PET-OMat-S (machine-learned potential) predicts that KV₂S₂O (P4/mmm, no. 123) (+0.8% biaxial strain in the (001) plane) has a V/N of 19.4 Å3/atom.

r2SCAN+U+rVV10 shifted to the HSE06 gap predicts that VOCl (Pmmn) has a direct absorption onset at α = 1 μm⁻¹ of 3.26 eV, a calculated absorption onset energy minus bandgap of 0.23 eV, a direct absorption onset at α = 10 μm⁻¹ of 4.98 eV, an α_dir(589 nm) of 0.00 per μm and an ideal solar cell efficiency for a 0.5 μm thick absorber with direct absorption only of 2.4 %.

DFT-HSE06 predicts that Lu₃CuO₆ (P1̄, no. 2) has a lowest q = 0 optical phonon frequency ν_opt (minus sign if imaginary) of 88.28 cm-1.

DFT-r2SCAN predicts that gold diantimonide (AuSb₂) (C2/c, no. 15) has a bulk modulus B0 of 53 GPa.

r2SCAN+rVV10 gives C12H8CdN8S2 (P-1) an average net Bader charge per Cd atom of 1.29 e, an average net Bader charge per C atom of 0.50 e, an average net Bader charge per N atom of -1.09 e, an average net Bader charge per H atom of 0.13 e and an average net Bader charge per S atom of 0.17 e.

DFT-r2SCAN gives ScFe₄Ga₈ (I4/mmm, no. 139) a logarithmic derivative of the magnetic moment with respect to volume of 1.44 and a B of 106 GPa.

DFT-r2SCAN predicts that the La₂MgPt₄Si₃ (100) surface (P4̄m2, no. 115) (LaMgPt₂Si termination above LaPt₂Si₂ and, on the other side, LaPt₂Si₂ termination above LaMgPt₂Si) has an averaged surface energy E_surf of 1.24 J/m^2 and a mean tensile surface stress τ (in-plane average) of 1.8 N/m.

r2SCAN+rVV10 with HSE06 band edges predicts that I4/mcm Zr₂Si(211) deposited on I23 Bi₁₂GeO₂₀(110) (remark: this method failed a lab check: a barrier's change between two metals on one substrate) has an n-type SBH of 1.18 eV and a p-type SBH of 2.20 eV.

r2SCAN+U gives namansilite (NaMnSi₂O₆) (at 600 K) a frequency at 50% cumulative lattice thermal conductivity for 100 nm grains of 105 cm-1 and a frequency at 90% cumulative lattice thermal conductivity for 100 nm grains of 466 cm-1.

r2SCAN+rVV10 gives CaGa₂Te₄ (I4̄, no. 82) a shear modulus of 11.1 GPa, a Young's modulus of elasticity of 28.7 GPa, a ν of 0.30, a mass density of 4.99 g/cm³, a B of 20.0 GPa and an A^U of 2.0.

DFT-r2SCAN gives Ta2P (Pnnm) an avg. Bader vol. (Ta) of 15.1 Å^3 and an avg. Bader vol. (P) of 17.1 Å^3.

DFT-r2SCAN gives MnFePd4 (Cmmm) a shear modulus of 59.3 GPa, a Young's modulus of elasticity of 158 GPa, a ν of 0.34, a mass density of 10.2 g/cm³, a B of 162 GPa and an A^U of 1.0.

r2SCAN+U gives Ca2FeNb2O8 (C2/c) an elastic constant C46 of -0.3 GPa.

DFT-r2SCAN predicts that Cr₆CN₃ (R3, no. 146) has a magnetic moment of 0.00 μB per atom.

r2SCAN+rVV10 predicts that LaPSe4 (P21/m) has a linear pressure coefficient of Eg of -173 meV/GPa, a calculated slope of Eg versus the natural logarithm of volume of 3.26 eV, a calculated hydrostatic deformation potential of the lowest direct gap (dE/d ln V) of 3.09 eV and a B of 18.8 GPa.

the RPA on formation and cohesion (on r2SCAN's orbitals) predicts that LaPd5 (P6/mmm) has a ΔEf^RPA of -0.558 eV per atom.

DFT-r2SCAN gives Ni3Zn2 (R-3m) an unscreened Drude plasma frequency ħω_p of 5.20 eV, a lowest principal unscreened plasma frequency of 5.00 eV, a lowest-energy plasmon of 14.14 eV, a Q_LSP (−ε′/ε″) at 633 nm of 0.36, an αs (opaque sample) of 39 % and a light transmittance τv of a 10 nm layer of 32 %.

DFT-r2SCAN gives a dilute As solute in Pd16S7 (I-43m) (remark: it replaces S) a ΔH_sol at saturation of 0.63 eV and a ΔV of 3.6 Å³ per solute atom.

r2SCAN+rVV10 gives La₂ScAs₂ (P4/mbm, no. 127) a logarithmic derivative of the magnetic moment with respect to volume of 1.91 and a B of 73.2 GPa.

r2SCAN+rVV10 predicts that Er10ZrCoNi7Bi11 (P1) has an E_compound − E_competing phases of 32 meV per atom.

AM05 predicts that Ta substituting for Zn in ilmenite-type ZnSiO3 (R-3) (1 in 8) (remark: doubtful: it includes the strain energy of another functional's geometry) has a ΔE_sub of 2.71 eV.

OFR2 gives Be2Cd3SSe4 (I-4m2) (+1.5% biaxial strain in the (001) plane) a directionally averaged hole effective mass (harmonic mean) of 0.328 mₑ.

r2SCAN+rVV10 with HSE06 band edges gives Te on Sb's site in Mg3Sb2 (P-3m1) a (1+/0) CTL above the VBM of 0.62 eV and a donor ionization energy (1+/0) of 0.00 eV.

DFT-r2SCAN predicts that Ti4Pd5Al (Pmmm) (remark: metallic, and in good metals electrons carry most of the heat) has a bulk-to-shear modulus ratio of 2.74, a vl of 5.46 km s⁻¹, a transverse speed of sound of 2.70 km s⁻¹, an average speed of sound of 3.03 km s⁻¹, a Debye temperature TD of 364 K and an amorphous limit of the lattice thermal conductivity of 0.98 W m⁻¹ K⁻¹.

r2SCAN+rVV10 gives amorphous hafnium zirconium aluminum titanium oxide (Hf₀.₅₁Zr₀.₂₅Al₀.₁₄Ti₀.₁O₁.₉₃) (remark: a learned potential made the glass) a cv (harmonic, 500 K) of 0.421 J/(g K) and a cv (harmonic, 600 K) of 0.436 J/(g K).

DFT-HSE06 gives H interstitial at the Al(001)/Ge(001) interface (1.55×10¹⁴ per cm²) (remark: an idealized interface; the same calculation in r2SCAN failed its lab check) an n-type Schottky barrier height of 0.38 eV and a φB,p of 0.37 eV.

r2SCAN shifted to the HSE06 gap gives SrCa₂PN (P4/mmm, no. 123) a calculated absorption onset energy minus bandgap of 0.10 eV, a direct absorption onset at α = 10 μm⁻¹ of 2.59 eV, an α_dir(589 nm) of 3.3 per μm and an ideal solar cell efficiency for a 0.5 μm thick absorber with direct absorption only of 27.9 %.

DFT-r2SCAN gives Ba₃SrSi₂ (Pmc2₁, no. 26) a total (electronic + ionic) dielectric constant of 30.1.

DFT-r2SCAN gives HfTi₂Mo (Immm, no. 71) an unscreened Drude plasma frequency ħω_p of 4.20 eV, a lowest principal unscreened plasma frequency of 3.32 eV, a lowest-energy plasmon of 13.75 eV, an αs (opaque sample) of 41 %, a light transmittance τv of a 10 nm layer of 19 % and a width of the hyperbolic region of 0.00 eV.

DFT-r2SCAN predicts that TiPtAu (P4/nmm, no. 129) has a Vzz(Ti) of -0.31 ×10²¹ V/m², an asymmetry parameter of the electric field gradient at Ti of 0.00, a magnitude of CQ(Ti) of 1.84 MHz and a highest pure quadrupole resonance frequency of titanium of 0.393 MHz.

DFT-r2SCAN predicts that Ag₄ZnAl₇ (P3̄m1, no. 164) has a width of the hyperbolic region of 0.00 eV and a mean interband ε″ (800–2500 nm) of 82.

DFT-HSE06 predicts that SrZnP₁₄ (Pnma, no. 62) has a calculated band-gap energy of 1.80 eV.